According to HSE, ZrGeO4 (I41/amd) has a unit-cell volume of 281.0 Å³ and a number of atoms in the cell of 24.

According to PET-OMat-S (machine-learned potential), Au9Cu2Ag (Cmmm) has a unit-cell volume (Z = 2) of 406.8 Å³ and a volume per atom of 16.95 Å³.

According to GGA-PBEsol, Ti6C2O (P42/mnm) has a unit-cell volume of 225.0 Å³ and a number of atoms in the cell of 18.

At the BEEF-vdW level, Nb4Rh4As3P (Pm) shows a unit-cell volume (12 atoms) of 184.9 Å³.

At the r²SCAN+D3(BJ)-ATM level, KNbO3 (C2/m) shows a unit-cell volume (20 atoms) of 313.3 Å³ and a volume per atom of 15.66 Å³.

According to DFT-LDA, 8H-ZnS has a unit-cell volume of 295.2 Å³ and a number of formula units Z of 8.

At the PET-OMat-S (machine-learned potential) level, LiCa3Ru2Ga6 (R3m) shows a unit-cell volume (hexagonal axes) of 675.3 Å³ and a number of atoms in the cell of 36.

According to r²SCAN, Sr4CuAuBi2 (P4/mmm) has a unit-cell volume of 251.7 Å³ and a number of atoms in the cell of 8.

At the r²SCAN level, RaSrTh2O6 (Pmn21) shows a unit-cell volume of 359.2 Å³ and a number of atoms in the cell of 20.

At the r²SCAN level, Li2LaI3 (R-3m) shows a unit-cell volume (hexagonal axes, 18 atoms) of 521.5 Å³.

According to EAM (force field), TiAl4 (I4/mmm) has a unit-cell volume (10 atoms) of 169.4 Å³ and a volume per atom of 16.94 Å³.

At the mBEEF level, HfInTe2 (R-3m) shows a unit-cell volume (hexagonal axes) of 397.7 Å³ and a number of formula units Z of 3.

According to GGA-PBE, Ca2InN (Cmcm) has a unit-cell volume (Z = 4) of 358.6 Å³.

According to PBE+D3(BJ), SnMoS4 (C2/m) has a unit-cell volume of 479.9 Å³ and a number of atoms in the cell of 24.

At the r²SCAN level, VMoCr2 (F-43m) shows a unit-cell volume of 216.8 Å³ and a number of formula units Z of 4.

At the PET-OMAD-S (machine-learned potential) level, NaLiCa6N2 (P-6m2) shows a unit-cell volume of 281.4 Å³ and a number of formula units Z of 1.

According to DFT-LDA, Al3Sb2As (I-4m2) has a unit-cell volume of 315.6 Å³ and a number of atoms in the cell of 12.

According to r²SCAN, BAlPSb (R3m) has a unit-cell volume (hexagonal axes) of 234.6 Å³ and a number of formula units Z of 3.

At the rev-vdW-DF2 level, ScSbSeTe2 (R-3m) shows a unit-cell volume (hexagonal axes) of 868.1 Å³ and a number of atoms in the cell of 30.

At the r²SCAN level, K4GeO4 (P21/c) shows a unit-cell volume of 664.9 Å³, a number of atoms in the cell of 36 and a volume per atom of 18.47 Å³.

According to DFT-LDA, SnGeSSe (Pmc21) has a unit-cell volume of 180.5 Å³, a number of formula units Z of 2 and a volume per atom of 22.56 Å³.

According to rigid-ion Morse (force field), A-Gd2O3 has a unit-cell volume (Z = 1) of 74.33 Å³.

At the HSE level, Y3Si2 (P4/mbm) shows a unit-cell volume (Z = 2) of 237.6 Å³ and a volume per atom of 23.76 Å³.

At the MACE-MPA-0 (machine-learned potential) level, Hf2CSn (R-3m) shows a unit-cell volume (hexagonal axes, 12 atoms) of 210.0 Å³.

At the GFN1-xTB (tight binding) level, SiGe3 (P3m1) shows a unit-cell volume of 284.8 Å³ and a number of atoms in the cell of 12.

At the GGA-PBE level, Cr (Im-3m) (remark: doubtful) shows a unit-cell volume (2 atoms) of 23.04 Å³ and a volume per atom of 11.52 Å³.

According to r²SCAN+U, CuZnAsO4 (R3) has a unit-cell volume (hexagonal axes, Z = 18) of 1721 Å³ and a volume per atom of 13.66 Å³.

According to r²SCAN, NbNi (P21/m) has a unit-cell volume (Z = 2) of 56.38 Å³ and a volume per atom of 14.10 Å³.

At the optB88-vdW level, GeSn3 (P2/m) shows a unit-cell volume of 267.4 Å³ and a number of formula units Z of 2.

According to r²SCAN, ZrPd4Pt3 (Immm) has a unit-cell volume of 250.2 Å³ and a number of formula units Z of 2.

At the r²SCAN level, Mg3GaN (Pm-3m) shows a unit-cell volume (5 atoms) of 76.91 Å³.

At the r²SCAN level, In2AlSb2As (I-4m2) shows a unit-cell volume of 371.8 Å³ and a number of formula units Z of 2.